- CNAS (Ca3Al3NbSi2O14), N_O, 6g (0.09, 0.23, 0.76): HSE (3+/2+) charge transition level above the VBM 1.06 eV, (3+/2+) charge transition level below the CBM 4.53 eV, (0/-) charge transition level above the VBM 2.16 eV, (0/-) charge transition level below the CBM 3.43 eV
- orthorhombic La4Co3Ge8 in Pmm2, orthorhombic: r²SCAN average La Bader charge 1.50 e, average Co Bader charge -0.38 e, average Ge Bader charge -0.61 e